Computed values

Formula  Space group  System  Method  Result
Zn2TeS  Cm, no. 8  -  r2SCAN+rVV10  incompressibility 64 GPa
In3GaP2Sb2  Cm, no. 8  at a pressure of 2 GPa  MACE-MPA-0 (machine-learned potential)  lowest q = 0 optical phonon frequency ν_opt (minus sign if imaginary) 39.88 cm^-1
ScVCu4Zn2  P4/mmm  -  r2SCAN  incompressibility 123 GPa
La3Al5S12  Ia-3d, no. 230  600 K  r2SCAN  phonon frequency below which 50% of the heat is carried 37 cm^-1; phonon frequency below which 90% of the heat is carried 102 cm^-1
BaIn2Se2  R-3m, no. 166  carriers: both  HSE06 with spin-orbit coupling where it matters, averaged at 300 K, over all directions  average effective mass of holes with the HSE06 hybrid functional 0.36 mₑ
Ni2MoO6  P-3, no. 147  -  r2SCAN+U  mass density 4.39 g/cc; formation energy ΔEcp relative to the most competing phases 54 meV per atom
La2YMgC  P4/mmm  -  r2SCAN  plasma energy ħω_p 2.78 eV; rms Fermi velocity ⟨v_F²⟩^(1/2) 3.08 ×10⁵ m/s; ρλ 21.8 ×10⁻¹⁶ Ω m²; min. plasma freq. 2.62 eV; maximum plasma frequency 2.85 eV; resistivity × MFP along the best axis 21.2 ×10⁻¹⁶ Ω m²
dolomite CaMgC2O6  R-3, no. 148  ε_[0001] = +1.5%, uniaxial  r2SCAN  strain averaged over the two transverse directions -0.325 %
LiTaOsGe  F-43m  -  r2SCAN  me* 0.39 mₑ
Ba2LaSbO6  C2/m, no. 12  -  r2SCAN  volume per atom 16.2 Å^3/atom
La3MnFeS7  P63, no. 173  (10-10)-oriented surface, top layer a half-occupied layer of Mn, then S, from the bulk band edges  r2SCAN  valence band maximum below the vacuum level 4.83 eV
Nb6IrAl  Pm-3  -  AM05  volume per atom 16.9 Å^3/atom
CaMg2Sn2  I4/mmm, no. 139  -  r2SCAN  wavelength of the reflectance dip 470 nm; dip reflectance 49 %
Zr3N4  R-3m, no. 166  -  r2SCAN  ⟨V_Bader⟩(Zr) 10.9 Å³; ⟨V_Bader⟩(N) 13.4 Å³
Ta2NbIr  Ama2, no. 40  -  r2SCAN  number of 5d electrons per tantalum atom in filled states 4.0; occupied Ta 5d band center relative to the Fermi level -2.59 eV; number of 4d electrons per niobium atom in filled states 4.3; occupied Nb 4d band center relative to the Fermi level -2.57 eV; number of 5d electrons per iridium atom in filled states 7.8; occupied Ir 5d band center relative to the Fermi level -3.70 eV
Fe2MnAl  I4mm, no. 107  -  r2SCAN  heat of formation -0.10 eV/atom
BaPdRuGe2  I-4m2, no. 119  -  LDA  D(E) averaged from about 0.4 eV below to about 0.4 eV above EF 0.384 states/eV per atom
Ba2Mg4BiSb3  P-3m1, no. 164  -  r2SCAN  incompressibility 39 GPa
Zr2AgAl2  P4/mbm, no. 127  (100)-oriented surface, 9.9 Å thick film  PBEsol  E_surf 1.97 J m-2
Y3Al4Sn2  P-62m, no. 189  -  r2SCAN  first-neighbor distance r(Al–Al) 2.76 Å; minimum Y–Al interatomic distance 2.87 Å; minimum Al–Sn interatomic distance 2.89 Å
Y2TiRuSi2  P-4m2, no. 115  -  r2SCAN  wavelength of the reflectance dip 520 nm; dip reflectance 42 %
HfZrO4  Pc  Ga on Hf's site next to interstitial H, an ordered alloy  HSE06  binding energy (isolated defects minus complex) for EF at midgap 0.59 eV; binding energy (isolated defects minus complex) for neutral defects 4.99 eV
C8H14N4O4  P-1, no. 2  -  r2SCAN+rVV10  convex hull distance ΔE_hull 114 meV per atom; cohesive energy Ec 4.61 eV/atom; mass density 1.47 g/cc
Pd2Au8Zn  C2/m, no. 12  -  r2SCAN  unsigned quadrupole coupling constant (QCC) of Zn 0.992 MHz; maximum zinc nuclear quadrupole resonance (NQR) frequency 0.283 MHz